Simulation summary

According to r²SCAN, quasi-harmonic to first order, at constant pressure, with the electrons' part, if any, Mg1 O1 [Fm3̄m] has a Cp(300 K) from r2SCAN of 37.6 J/(mol K). Experiment gives it a heat capacity of 37.8 J/(mol K).
According to r²SCAN+rVV10, quasi-harmonic to first order, at constant pressure, with the electrons' part, if any, In16BiAs15 [I-43m] has a Cp(300 K) from r2SCAN of 765 J/(mol K).
According to r²SCAN, quasi-harmonic to first order, at constant pressure, with the electrons' part, if any, orthorhombic CaZrO₃ has a Cp(300 K) from r2SCAN of 101.5 J/(mol K). As measured, it has a heat capacity of 99.2 J/(mol K) (300 K).
According to r²SCAN, quasi-harmonic to first order, at constant pressure, with the electrons' part, if any, Cu3As [I-43d] has a Cp(300 K) from r2SCAN of 99.2 J/(mol K). In experiments on it, the heat capacity is 102 J/(mol K) (domeykite).
According to r²SCAN, quasi-harmonic to first order, at constant pressure, with the electrons' part, if any, N3 Na1 [Pnnm] has a Cp(300 K) from r2SCAN of 74.4 J/(mol K). Experiment gives N3 Na1 (R-3m) a heat capacity of 76.61 J/(mol K) (298 K).
According to r²SCAN, quasi-harmonic to first order, at constant pressure, with the electrons' part, if any, BaSrAlTaO6 [F-43m] has a Cp(300 K) from r2SCAN of 198 J/(mol K).
According to r²SCAN, quasi-harmonic to first order, at constant pressure, with the electrons' part, if any, B1 Ca3 O3 Sb1 [P6₃/mmc] has a Cp(300 K) from r2SCAN of 156.8 J/(mol K).
According to r²SCAN, quasi-harmonic to first order, at constant pressure, with the electrons' part, if any, Co2 Mg1 O4 [P2/m] has a Cp(300 K) from r2SCAN of 122.5 J/(mol K).
At the r²SCAN, quasi-harmonic to first order, at constant pressure, with the electrons' part, if any level, Ga1 Gd3 O6 [Cmc2₁] shows a Cp(300 K) from r2SCAN of 204 J/(mol K).
According to r²SCAN, quasi-harmonic to first order, at constant pressure, with the electrons' part, if any, Co1 Ir4 [I4/m] has a Cp(300 K) from r2SCAN of 123.5 J/(mol K).
According to r²SCAN+rVV10, quasi-harmonic to first order, at constant pressure, with the electrons' part, if any, Al2 As3 In1 [Cc] has a Cp(300 K) from r2SCAN of 135.6 J/(mol K).
According to r²SCAN, quasi-harmonic to first order, at constant pressure, with the electrons' part, if any, O3 Sr1 Zn2 [Cmc2₁] has a Cp(300 K) from r2SCAN of 125.4 J/(mol K).
At the r²SCAN, quasi-harmonic to first order, at constant pressure, with the electrons' part, if any level, wurtzite-derived BeSiN₂ shows a Cp(300 K) from r2SCAN of 51.2 J/(mol K).
According to r²SCAN, quasi-harmonic to first order, at constant pressure, with the electrons' part, if any, TiMo2AlC2 [P63/mmc] has a Cp(300 K) from r2SCAN of 117.6 J/(mol K).
At the r²SCAN, quasi-harmonic to first order, at constant pressure, with the electrons' part, if any level, B2 Ru5 Si1 Zr2 [P4/mbm] shows a Cp(300 K) from r2SCAN of 221 J/(mol K).
At the r²SCAN+rVV10, quasi-harmonic to first order, at constant pressure, with the electrons' part, if any level, Cs1 Sc1 Te2 [R3̄m] shows a Cp(300 K) from r2SCAN of 98.8 J/(mol K).
According to r²SCAN, quasi-harmonic to first order, at constant pressure, with the electrons' part, if any, O8 Sn3 Zr1 [Immm] has a Cp(300 K) from r2SCAN of 226 J/(mol K).
At the r²SCAN+rVV10, quasi-harmonic to first order, at constant pressure, with the electrons' part, if any level, Li11 Na1 P4 [Pm3̄m] shows a Cp(300 K) from r2SCAN of 360 J/(mol K).
At the r²SCAN, quasi-harmonic to first order, at constant pressure, with the electrons' part, if any level, Sc5N4 [R-3m] shows a Cp(300 K) from r2SCAN of 178.2 J/(mol K).
According to r²SCAN, quasi-harmonic to first order, at constant pressure, with the electrons' part, if any, TlRaO3 [I4/mcm] has a Cp(300 K) from r2SCAN of 118.0 J/(mol K).
According to r²SCAN, quasi-harmonic to first order, at constant pressure, with the electrons' part, if any, Mg1 Ru2 Sc3 [P4/mmm] has a Cp(300 K) from r2SCAN of 143.4 J/(mol K).
At the r²SCAN, quasi-harmonic to first order, at constant pressure, with the electrons' part, if any level, B1 Ti1 [Cmcm] shows a Cp(300 K) from r2SCAN of 36.2 J/(mol K).
At the r²SCAN, quasi-harmonic to first order, at constant pressure, with the electrons' part, if any level, Ge1 O8 Sn3 [Immm] shows a Cp(300 K) from r2SCAN of 220 J/(mol K).
According to r²SCAN+rVV10, quasi-harmonic to first order, at constant pressure, with the electrons' part, if any, Zn2GeS4 [I-42m] has a Cp(300 K) from r2SCAN of 156.1 J/(mol K).